DFT results

According to r²SCAN+rVV10 shifted to the HSE06 gap, ZnBi2S4 (space group Fd-3m) has a direct absorption at 589 nm of 0.0096 per μm and an efficiency of an ideal solar cell 0.5 μm thick by direct absorption of 5.7 %.
At the r²SCAN shifted to the HSE06 gap level, MgLi2Si (space group P-43m) shows a direct absorption at 589 nm of 2.5 per μm and an efficiency of an ideal solar cell 0.5 μm thick by direct absorption of 10.2 %.